## intermetallic Ni₃Ga₇ in Im3̄m, free holes
HSE06 + spin-orbit coupling results
S (300 K, doping 1e+18 cm⁻³): -3 uV/K
S (300 K, doping 1e+19 cm⁻³): -3 uV/K
S (300 K, doping 1e+20 cm⁻³): -3 uV/K
S (300 K, doping 1e+21 cm⁻³): 0 uV/K